{"formula": "La2O6Se", "sg": "C2/c", "xc": "r²SCAN", "volume [Å3/atom]": 14.4}
{"formula": "Pd5Ca2As2(001) slab", "sg": "P4/mmm", "xc": "r²SCAN", "electron work function [eV]": 2.50}